DFT results

formula & symmetry & method & result \\
\hline
Mg3Al2P4 & I222, No. 23 & HSE06 & cell volume 393.5 Å³; number of atoms in the cell 18; volume per atom 21.86 Å³ \\
ordered In0.75Ga0.25S & Cm, No. 8 & SevenNet-l3i5+D3(BJ) (machine-learned potential) & unit cell volume (16 atoms) 406.5 Å³ \\
Si2As2O & Cmc2_1, No. 36 & r2SCAN & cell volume (Z = 4) 407.1 Å³ \\
anti-Ruddlesden-Popper Ca4Sb2O & I4/mmm, No. 139 & PBE & cell volume 361.9 Å³; number of formula units Z 2 \\
TaNbCS & Imm2, No. 44 & MACE-MPA-0 (machine-learned potential) & conventional cell volume 108.6 Å³; number of formula units Z 2 \\
ordered Hf0.5Zr0.5Cl4 & P2, No. 3 & PBE+D3(BJ) & cell volume 274.2 Å³; number of atoms in the cell 10 \\
SrTa4C4 & I4/m & PBEsol & unit-cell volume 248.9 Å³; number of atoms in the cell 18 \\
TaGe & F-43m & PET-OMAD-S (machine-learned potential) & cell volume V 192.5 Å³; number of atoms in the cell 8 \\
Zn8S4Se3Te & Pm, No. 6 & r2SCAN+D4 & conventional cell volume 344.5 Å³; number of atoms in the cell 16 \\
β-mercury sulfide & - & MS1 & unit-cell volume (Z = 4) 210.0 Å³; volume per atom 26.25 Å³ \\
K6B2Sb3As & P1, No. 1 & SevenNet-l3i5 (machine-learned potential) & unit cell volume (12 atoms) 422.2 Å³ \\
chalcopyrite copper gallium diselenide & - & PBE & unit cell volume (16 atoms) 365.2 Å³ \\
Zr4AsP3Te2Se2 & P1, No. 1 & MACE-MPA-0 (machine-learned potential) & cell volume (12 atoms) 253.2 Å³; volume per atom 21.10 Å³ \\
GaAlAsBi & Pmc21 & PBEsol & unit cell volume 216.0 Å³; number of formula units Z 2; volume per atom 27.00 Å³ \\
HgCdO2 & C2/m, No. 12 & optB86b-vdW & unit cell volume 129.3 Å³; number of formula units Z 2 \\
SrSi2-type barium disilicide & - & r2SCAN & unit-cell volume 306.2 Å³; number of atoms in the cell 12 \\